When Be6As3P (P42/nmc) is calculated with r2SCAN+rVV10, the magnetic moment is 0.00 μB/formula unit.

When Co12Ni3Pd (P-6m2) is calculated with HSE06 (remark: doubtful: the cells may be in different spin or electronic states, so their differences needn't come from the stated change; another spin order may be lower), the net magnetic moment is 24.59 μB/formula unit.

We ran r2SCAN on Al5Mo7N14 (Cm) and found that its total moment μ_tot is 0.00 μB per formula unit.

When Y3ONS2 (C2/m) is calculated with HSE06, the total magnetic moment per formula unit is 0.00 μB.

We ran PBEsol on HfNbMn2 (P4/mmm) and found that its magnetic moment is 0.43 μB/formula unit.

When GdYb2VO6 (C2/m) is calculated with r2SCAN+U, the total magnetic moment per formula unit is 7.0 μB.

We ran r2SCAN on VNi8Si2 (Immm) and found that its magnetic moment per formula unit is 0.00 μB.

We ran LDA on Na2V2Br5Cl (Amm2) (remark: not the ground state) and found that its magnetic moment per formula unit is 6.0 μB.

When Eu2Ir2HgSn3 (Cm) is calculated with r2SCAN, the total magnetic moment per formula unit is 13.95 μB.

When CaFe2S4 (I4/m) is calculated with MS-PBEl, the total magnetic moment is 0.00 μB per formula unit.

When BaMn2P2 (I4/mmm) is calculated with LAK (remark: in its own antiferromagnetic order), the magnetic moment is 0.00 μB/formula unit.

We ran r2SCAN on Co6BSn2 (P-62m) (remark: another spin order may be lower) and found that its total magnetic moment is 7.85 μB per formula unit.

When Be2BrF3 (Ima2) is calculated with r2SCAN, the total spin moment per formula unit is 0.00 μB.

When K2Cd3F8 (R-3m) is calculated with r2SCAN, the total magnetic moment is 0.00 μB per formula unit.

When Sr4Ga6O12Te (I-43m) is calculated with r2SCAN, the total magnetic moment is 0.00 μB per formula unit.

When Ag3SbO3 (P-3) is calculated with r2SCAN+rVV10, the net magnetic moment is 0.00 μB/formula unit.

We ran BEEF-vdW on TiCo2Pt (P4/mmm) and found that its magnetic moment is 1.73 μB/formula unit.

When PbO (C2/c) is calculated with r2SCAN+rVV10, the total spin moment is 0.00 μB per formula unit.

When Ca6N3H2I (P-3m1) is calculated with r2SCAN+rVV10, the net moment m per formula unit is 0.00 μ_B.

We ran PBEsol on CdCl2-type NiI2 (remark: not the ground state) and found that its total magnetic moment is 1.99 μB per formula unit.

When CaFe2PtO6 (Pbca) is calculated with r2SCAN, the magnetic moment is 0.00 μB/formula unit.

When NiTe (Cmcm) is calculated with r2SCAN, the total magnetic moment is 0.00 μB/formula unit.

We ran r2SCAN+U on super-tetragonal BiFeO3 and found that its net magnetic moment is 0.00 μB per formula unit.

When KTa2Mo2Si8N16 (Amm2) is calculated with r2SCAN, the net moment per formula unit is 0.00 μB.

When Sc4RhPt3 (Im-3m) is calculated with r2SCAN, the total moment μ_tot is 0.00 μB per formula unit.

We ran r2SCAN on PtGeO4 (I41md) and found that its total spin moment is 0.00 μB per formula unit.

We ran r2SCAN on Mn3Sb2 (P42/mcm) and found that its net moment m per formula unit is 0.00 μ_B.

When FeThBr6 (C2/c) is calculated with r2SCAN+U+rVV10, the magnetic moment is 0.00 μB per formula unit.

We ran HSEsol on RhNbO4 (Pna21) and found that its magnetic moment is 0.00 μB per formula unit.

When K4CuMnF8 (P4/mmm) is calculated with PBE+U (remark: another spin order may be lower), the net moment per formula unit is 5.94 μB.

When Mn2O2(SO4) (R3m) is calculated with r2SCAN+U (remark: the magnetic order is undecided), the net moment is 8.00 μB/formula unit.

We ran r2SCAN on Y2Mn2Se7 (Fd-3m) (remark: not the ground state) and found that its magnetic moment is 6.22 μB/formula unit.